DFT results

Formula	Symmetry	Functional	Absorption cross section per particle volume (C_abs/V) for a small sphere immersed in water, 400 to 700 nm [μm²/μm³]	Absorption cross section per particle volume (C_abs/V) for a small sphere immersed in water, 700 to 1350 nm [μm²/μm³]
cubic YPt₄Au	F4̄3m	r²SCAN	12	5.2